Formula & Symmetry & Method & Result \\
\hline
LiSr2TaN3F & Pbca, No. 61 & r2SCAN meta-GGA & unit-cell volume 959.4 Å³; number of atoms in the cell 64 \\
GaAl4As3Bi2 & R3m, No. 160 & PET-OMAD-S (machine-learned potential) & unit cell volume (hexagonal axes) 783.3 Å³; number of atoms in the cell 30 \\
D03 Fe3Ga & Fm-3m, No. 225 & r2SCAN meta-GGA & unit cell volume 194.6 Å³; number of atoms in the cell 16 \\
Mg2Rh & C2/m, No. 12 & DFT (PBEsol) & unit-cell volume (6 atoms) 101.1 Å³ \\
Ga2In2P3As & I-4m2, No. 119 & HSE06 hybrid DFT & conventional cell volume 755.9 Å³; number of formula units Z 4 \\
Zn2SSe & R3m, No. 160 & PET-OMat-S (machine-learned potential) & cell volume V (hexagonal axes) 262.6 Å³; number of formula units Z 3; volume per atom 21.88 Å³ \\
SrTe3O8 & C2/c, No. 15 & r2SCAN meta-GGA & unit cell volume 696.5 Å³; number of formula units Z 4; volume per atom 14.51 Å³ \\
Y6Zn2S & P2_1/c, No. 14 & r2SCAN meta-GGA & volume of the unit cell (18 atoms) 486.4 Å³ \\